Calculated properties

We ran r2SCAN on Cd2STe3Zn2 (R3m) and found that its unit cell volume (hexagonal axes) is 706.6 Å³, its number of formula units Z is 3 and its volume per atom is 29.44 Å³.
When Ni3SiW2 (R-3m) is calculated with r2SCAN, the unit cell volume (hexagonal axes) is 216.2 Å³ and the number of atoms in the cell is 18.
We ran r²SCAN-L on Ag4InSr (F-43m) and found that its unit cell volume (24 atoms) is 526.2 Å³.
We ran PET-OMat-S (machine-learned potential) on Ta4AsP3 (Cm) and found that its unit cell volume is 261.1 Å³, its number of atoms in the cell is 16 and its volume per atom is 16.32 Å³.
When As3In4Sb (Pmm2) is calculated with r2SCAN, the unit cell volume is 240.8 Å³ and the number of atoms in the cell is 8.
When Cd2ZnSb2 (P3m1) is calculated with HSE06, the unit cell volume is 129.9 Å³ and the number of formula units Z is 1.
When Ba5O6Y (C2/m) is calculated with r2SCAN, the unit cell volume (24 atoms) is 469.7 Å³ and the volume per atom is 19.57 Å³.
When NdRbSe2 (R-3m) is calculated with r²SCAN+rVV10, the unit cell volume (hexagonal axes) is 388.1 Å³, the number of atoms in the cell is 12 and the volume per atom is 32.34 Å³.
We ran PBE+D3(BJ) on CdO4Sn3 (P4mm) and found that its unit cell volume is 141.0 Å³, its number of formula units Z is 1 and its volume per atom is 17.63 Å³.
We ran r2SCAN on Y2GaSbSe (R-3m) and found that its unit cell volume (hexagonal axes, 30 atoms) is 843.3 Å³.
When Hf5S8 (R-3m) is calculated with r2SCAN, the unit cell volume (hexagonal axes, Z = 3) is 794.8 Å³.
We ran SevenNet-l3i5 (machine-learned potential) on AlSb2Ti (P-4m2) and found that its unit cell volume is 123.8 Å³, its number of formula units Z is 1 and its volume per atom is 30.95 Å³.
When MgY2Ag (P4/mmm) is calculated with HSE06, the unit cell volume (4 atoms) is 103.3 Å³.
We ran PET-OMat-S (machine-learned potential) on AlN3Y2 (C2/m) and found that its unit cell volume (Z = 4) is 314.9 Å³.
We ran r²SCAN+rVV10 on CoTe5Ti2 (P-3m1) and found that its unit cell volume (16 atoms) is 395.5 Å³.
When Be3Se4Zn (P-43m) is calculated with optB88-vdW, the unit cell volume is 150.7 Å³ and the number of formula units Z is 1.
When HgPbSTe (I-4m2) is calculated with SevenNet-l3i5 (machine-learned potential), the unit cell volume (16 atoms) is 458.6 Å³.
When AuBr8Fe2 (C2/m) is calculated with r²SCAN+U+rVV10, the unit cell volume (Z = 2) is 663.1 Å³.
We ran r²SCAN+SOC on Mo3N (P6322) and found that its unit cell volume is 105.0 Å³ and its number of formula units Z is 2.
We ran PET-OMat-S (machine-learned potential) on Al4As3InP2 (R3m) and found that its unit cell volume (hexagonal axes) is 705.0 Å³ and its number of formula units Z is 3.
When Ca3PdAl3Ge2 (P-62m) is calculated with SG4, the unit cell volume (Z = 1) is 179.9 Å³ and the volume per atom is 19.99 Å³.
When CuMgY (Cmcm) is calculated with r2SCAN, the unit cell volume is 254.5 Å³ and the number of formula units Z is 4.
When Ti3Te4 (R-3) is calculated with HSE06 (remark: doubtful: the cell isn't fully relaxed), the unit cell volume (hexagonal axes) is 1185 Å³, the number of atoms in the cell is 42 and the volume per atom is 28.21 Å³.
We ran SevenNet-0+D3(BJ) (machine-learned potential) on BeS (P-3m1) and found that its unit cell volume (Z = 2) is 64.05 Å³.